Computed values

AgTaO3 (space group C2/m) by rev-vdW-DF2 -> median energy of the optical transitions 6.567 eV
beta-BeO by LDA -> median energy of the optical transitions 13.86 eV
ThTlAuSe3 (space group Cmcm, #63) by r²SCAN -> median energy of the optical transitions 4.412 eV
ScSnIO6 (space group P312, #149) by MS-B86bl -> median energy of the optical transitions 5.189 eV
RuCu2O2F4 (space group C2/m, #12), in the RuAg2O2F4 lattice by PBEsol -> median energy of the optical transitions 1.210 eV